Simulation summary

With v2-sregTM, we obtain for TiCo2 [Pnma] (remark: another spin order may be lower) a magnetic moment of 0.94 μB/formula unit.